Calculated properties

| Formula | Symmetry | Method | Remark | Result |
|---|---|---|---|---|
| Zr$_2$PtSi$_2$ | No. 12 | DFT (r2SCAN) | - | stiffness matrix element C$_{11}$ 264 GPa; stiffness matrix element C$_{12}$ 158 GPa; stiffness matrix element C$_{13}$ 131 GPa; stiffness matrix element C$_{22}$ 244 GPa; stiffness matrix element C$_{23}$ 108 GPa; stiffness matrix element C$_{33}$ 244 GPa |
| Y$_2$CuPdO$_6$ | No. 14 | DFT (r2SCAN) | elastically unstable | stiffness matrix element C$_{44}$ 92.9 GPa; stiffness matrix element C$_{55}$ 63.8 GPa; stiffness matrix element C$_{66}$ -9.1 GPa; stiffness matrix element C$_{15}$ -7.6 GPa; stiffness matrix element C$_{25}$ 1.9 GPa; stiffness matrix element C$_{35}$ 1.8 GPa |
| ErPdAl | No. 62 | DFT (r2SCAN) | - | stiffness matrix element C$_{11}$ 149 GPa; stiffness matrix element C$_{12}$ 75.8 GPa; stiffness matrix element C$_{13}$ 86.7 GPa; stiffness matrix element C$_{22}$ 171 GPa; stiffness matrix element C$_{23}$ 90.6 GPa; stiffness matrix element C$_{33}$ 154 GPa |
| Ce(H$_2$PO$_2$)$_3$·H$_2$O | No. 2 | r²SCAN+rVV10 | - | stiffness matrix element C$_{11}$ 70.8 GPa; stiffness matrix element C$_{12}$ 15.9 GPa; stiffness matrix element C$_{13}$ 11.2 GPa; stiffness matrix element C$_{22}$ 45.0 GPa; stiffness matrix element C$_{23}$ 15.3 GPa; stiffness matrix element C$_{33}$ 49.0 GPa |
| Ca$_2$AuAl$_7$ | No. 99 | DFT (r2SCAN) | - | stiffness matrix element C$_{11}$ 113 GPa; stiffness matrix element C$_{12}$ 49.8 GPa; stiffness matrix element C$_{13}$ 40.0 GPa; stiffness matrix element C$_{33}$ 158 GPa; stiffness matrix element C$_{44}$ 50.5 GPa; stiffness matrix element C$_{66}$ 41.7 GPa |
| BaPd | No. 62 | DFT (r2SCAN) | - | stiffness matrix element C$_{44}$ 19.6 GPa; stiffness matrix element C$_{55}$ 13.4 GPa; stiffness matrix element C$_{66}$ 15.7 GPa |
| Sr2MgIr3Sn4 | P-4m2 | DFT (r2SCAN) | - | stiffness matrix element C$_{11}$ 119 GPa; stiffness matrix element C$_{12}$ 70.7 GPa; stiffness matrix element C$_{13}$ 82.1 GPa; stiffness matrix element C$_{33}$ 146 GPa; stiffness matrix element C$_{66}$ 25.6 GPa |
| Y$_2$FeNi$_3$Ge$_4$ | No. 115 | DFT (r2SCAN) | - | stiffness matrix element C$_{11}$ 205 GPa; stiffness matrix element C$_{12}$ 68.7 GPa; stiffness matrix element C$_{13}$ 102 GPa; stiffness matrix element C$_{33}$ 182 GPa; stiffness matrix element C$_{44}$ 64.1 GPa; stiffness matrix element C$_{66}$ 42.4 GPa |
| K2Hf3OF12 | R-3m | DFT (r2SCAN) | - | stiffness matrix element C$_{11}$ 179 GPa; stiffness matrix element C$_{12}$ 66.5 GPa; stiffness matrix element C$_{13}$ 24.9 GPa; stiffness matrix element C$_{33}$ 72.8 GPa; stiffness matrix element C$_{44}$ 26.1 GPa; stiffness matrix element C$_{14}$ -2.2 GPa |
| Sr$_2$VO$_3$(PO$_4$) | No. 8 | DFT (r2SCAN) | - | stiffness matrix element C$_{11}$ 153 GPa; stiffness matrix element C$_{12}$ 44.0 GPa; stiffness matrix element C$_{13}$ 54.3 GPa; stiffness matrix element C$_{22}$ 97.2 GPa; stiffness matrix element C$_{23}$ 59.7 GPa; stiffness matrix element C$_{33}$ 91.4 GPa |
| NiAl$_2$O$_4$ | No. 8 | r²SCAN+U | - | stiffness matrix element C$_{46}$ -31.9 GPa |
| Y$_2$MnRh$_4$P$_3$ | No. 115 | DFT (r2SCAN) | - | stiffness matrix element C$_{11}$ 246 GPa; stiffness matrix element C$_{12}$ 117 GPa; stiffness matrix element C$_{13}$ 140 GPa; stiffness matrix element C$_{33}$ 229 GPa; stiffness matrix element C$_{44}$ 69.0 GPa; stiffness matrix element C$_{66}$ 84.0 GPa |
| UO$_2$(O$_2$)·4H$_2$O | No. 15 | r²SCAN+rVV10 | - | stiffness matrix element C$_{11}$ 60.0 GPa; stiffness matrix element C$_{12}$ 20.0 GPa; stiffness matrix element C$_{13}$ 21.2 GPa; stiffness matrix element C$_{22}$ 29.9 GPa; stiffness matrix element C$_{23}$ 19.1 GPa; stiffness matrix element C$_{33}$ 80.2 GPa |
| C$_{11}$H$_{20}$N$_2$O$_4$ | No. 2 | r²SCAN+rVV10 | - | stiffness matrix element C$_{24}$ -0.1 GPa; stiffness matrix element C$_{25}$ 0.5 GPa; stiffness matrix element C$_{26}$ 0.3 GPa; stiffness matrix element C$_{34}$ -3.1 GPa; stiffness matrix element C$_{35}$ -1.1 GPa; stiffness matrix element C$_{36}$ -0.8 GPa |
| AuIn | No. 63 | DFT (r2SCAN) | - | stiffness matrix element C$_{44}$ 37.4 GPa; stiffness matrix element C$_{55}$ 37.1 GPa; stiffness matrix element C$_{66}$ 5.2 GPa |
| chalcopyrite-type CuPN$_2$ | - | DFT (r2SCAN) | - | stiffness matrix element C$_{11}$ 315 GPa; stiffness matrix element C$_{12}$ 151 GPa; stiffness matrix element C$_{13}$ 179 GPa; stiffness matrix element C$_{33}$ 356 GPa; stiffness matrix element C$_{44}$ 135 GPa; stiffness matrix element C$_{66}$ 128 GPa |
| Sr$_2$IrGa$_2$ | No. 12 | DFT (r2SCAN) | - | stiffness matrix element C$_{11}$ 57.7 GPa; stiffness matrix element C$_{12}$ 31.1 GPa; stiffness matrix element C$_{13}$ 28.7 GPa; stiffness matrix element C$_{22}$ 73.7 GPa; stiffness matrix element C$_{23}$ 48.4 GPa; stiffness matrix element C$_{33}$ 91.0 GPa |
| CaPd(PO$_4$)$_2$ | No. 147 | DFT (r2SCAN) | - | stiffness matrix element C$_{11}$ 132 GPa; stiffness matrix element C$_{12}$ 40.4 GPa; stiffness matrix element C$_{13}$ 50.7 GPa; stiffness matrix element C$_{33}$ 105 GPa; stiffness matrix element C$_{44}$ 45.0 GPa; stiffness matrix element C$_{14}$ 9.0 GPa |
| Ag6Al5 | Cm | DFT (r2SCAN) | - | stiffness matrix element C$_{11}$ 144 GPa; stiffness matrix element C$_{12}$ 77.3 GPa; stiffness matrix element C$_{13}$ 88.4 GPa; stiffness matrix element C$_{22}$ 155 GPa; stiffness matrix element C$_{23}$ 71.2 GPa; stiffness matrix element C$_{33}$ 147 GPa |
| KScP$_2$O$_7$ | No. 14 | DFT (r2SCAN) | - | stiffness matrix element C$_{46}$ 0.4 GPa |
| NaSi$_2$O$_4$(OH)·H$_2$O | No. 43 | DFT (r2SCAN) | - | stiffness matrix element C$_{44}$ 24.9 GPa; stiffness matrix element C$_{55}$ 21.9 GPa; stiffness matrix element C$_{66}$ 58.5 GPa |
| LaMg$_2$GaGe | No. 107 | DFT (r2SCAN) | - | stiffness matrix element C$_{11}$ 112 GPa; stiffness matrix element C$_{12}$ 37.6 GPa; stiffness matrix element C$_{13}$ 38.5 GPa; stiffness matrix element C$_{33}$ 103 GPa; stiffness matrix element C$_{44}$ 45.3 GPa; stiffness matrix element C$_{66}$ 48.5 GPa |
| V$_3$Ni$_4$Si$_4$ | No. 71 | DFT (r2SCAN) | - | stiffness matrix element C$_{11}$ 283 GPa; stiffness matrix element C$_{12}$ 113 GPa; stiffness matrix element C$_{13}$ 102 GPa; stiffness matrix element C$_{22}$ 304 GPa; stiffness matrix element C$_{23}$ 92.0 GPa; stiffness matrix element C$_{33}$ 367 GPa |
| IrF4 | Fdd2 | r²SCAN and HSE06 | - | stiffness matrix element C$_{44}$ 19.4 GPa; stiffness matrix element C$_{55}$ 10.9 GPa; stiffness matrix element C$_{66}$ 43.0 GPa |
| La$_6$CrSn$_2$S$_{14}$ | No. 1 | DFT (r2SCAN) | - | stiffness matrix element C$_{44}$ 32.3 GPa; stiffness matrix element C$_{55}$ 35.5 GPa; stiffness matrix element C$_{66}$ 34.1 GPa; stiffness matrix element C$_{14}$ 0.2 GPa; stiffness matrix element C$_{15}$ 0.5 GPa; stiffness matrix element C$_{16}$ -1.6 GPa |
| Hf$_2$Ti$_4$TaNb$_2$ | No. 2 | DFT (r2SCAN) | - | stiffness matrix element C$_{11}$ 185 GPa; stiffness matrix element C$_{12}$ 107 GPa; stiffness matrix element C$_{13}$ 82.1 GPa; stiffness matrix element C$_{22}$ 197 GPa; stiffness matrix element C$_{23}$ 98.3 GPa; stiffness matrix element C$_{33}$ 220 GPa |
| TiWO4 | P2/m | r²SCAN+U | - | stiffness matrix element C$_{46}$ 2.2 GPa |
| NbW$_4$Mo$_3$ | No. 47 | DFT (r2SCAN) | - | stiffness matrix element C$_{44}$ 160 GPa; stiffness matrix element C$_{55}$ 114 GPa; stiffness matrix element C$_{66}$ 118 GPa |
| MgAgAu | No. 63 | DFT (r2SCAN) | - | stiffness matrix element C$_{44}$ 36.8 GPa; stiffness matrix element C$_{55}$ 62.7 GPa; stiffness matrix element C$_{66}$ 53.1 GPa |
| La3BiAsO | P21/m | r²SCAN+rVV10 | - | stiffness matrix element C$_{11}$ 85.3 GPa; stiffness matrix element C$_{12}$ 49.5 GPa; stiffness matrix element C$_{13}$ 24.9 GPa; stiffness matrix element C$_{22}$ 113 GPa; stiffness matrix element C$_{23}$ 21.5 GPa; stiffness matrix element C$_{33}$ 99.2 GPa |
| CoZn5 | Cmmm | DFT (r2SCAN) | - | stiffness matrix element C$_{11}$ 141 GPa; stiffness matrix element C$_{12}$ 106 GPa; stiffness matrix element C$_{13}$ 110 GPa; stiffness matrix element C$_{22}$ 144 GPa; stiffness matrix element C$_{23}$ 73.2 GPa; stiffness matrix element C$_{33}$ 151 GPa |
| CuAuSb$_3$ | No. 188 | DFT (r2SCAN) | - | stiffness matrix element C$_{11}$ 90.9 GPa; stiffness matrix element C$_{12}$ 53.7 GPa; stiffness matrix element C$_{13}$ 64.2 GPa; stiffness matrix element C$_{33}$ 146 GPa; stiffness matrix element C$_{44}$ 17.5 GPa |